{"compound": "BeYTlF6", "space_group": "P2_1/m", "method": "DFT-r2SCAN", "mean Bader basin volume V_Bader of Tl [Å³]": 27.4, "mean Bader basin volume V_Bader of Y [Å³]": 11.6, "mean Bader basin volume V_Bader of Be [Å³]": 1.3, "mean Bader basin volume V_Bader of F [Å³]": 14.0}
{"compound": "PbFCl-type PrOCl", "method": "DFT-r2SCAN", "mean Bader basin volume V_Bader of Pr [Å³]": 17.9, "mean Bader basin volume V_Bader of O [Å³]": 13.0, "mean Bader basin volume V_Bader of Cl [Å³]": 26.5}
{"compound": "SnZnAu2", "space_group": "Pmmn", "method": "DFT-r2SCAN", "mean Bader basin volume V_Bader of Au [Å³]": 22.9, "mean Bader basin volume V_Bader of Zn [Å³]": 13.6, "mean Bader basin volume V_Bader of Sn [Å³]": 21.1}
{"compound": "CaTi4P6O24", "space_group": "R-3", "method": "DFT-r2SCAN", "mean Bader basin volume V_Bader of Ca [Å³]": 13.3, "mean Bader basin volume V_Bader of Ti [Å³]": 6.8, "mean Bader basin volume V_Bader of P [Å³]": 2.7, "mean Bader basin volume V_Bader of O [Å³]": 15.7}
{"compound": "GaZn2CoBa", "space_group": "P4/mmm", "method": "DFT-r2SCAN", "mean Bader basin volume V_Bader of Ba [Å³]": 26.1, "mean Bader basin volume V_Bader of Co [Å³]": 16.3, "mean Bader basin volume V_Bader of Zn [Å³]": 20.3, "mean Bader basin volume V_Bader of Ga [Å³]": 22.0}
{"compound": "In6Ti5", "space_group": "Immm", "method": "DFT-r2SCAN", "mean Bader basin volume V_Bader of Ti [Å³]": 14.0, "mean Bader basin volume V_Bader of In [Å³]": 25.2}
{"compound": "PuY2Rb3O6", "space_group": "C2/m", "method": "r2SCAN+U", "mean Bader basin volume V_Bader of Rb [Å³]": 23.4, "mean Bader basin volume V_Bader of Y [Å³]": 12.9, "mean Bader basin volume V_Bader of Pu [Å³]": 18.8, "mean Bader basin volume V_Bader of O [Å³]": 16.0}
{"compound": "Pd7Bi2Se2", "space_group": "C2/m", "method": "DFT-r2SCAN", "mean Bader basin volume V_Bader of Pd [Å³]": 17.5, "mean Bader basin volume V_Bader of Bi [Å³]": 23.7, "mean Bader basin volume V_Bader of Se [Å³]": 20.3}